Simulation summary

* BeMgTe2 (I-42d): HSE unit cell volume 440.6 Å³, number of formula units Z 4, volume per atom 27.54 Å³
* olivine-type Mg2GeS4: r²SCAN unit cell volume (Z = 4) 576.5 Å³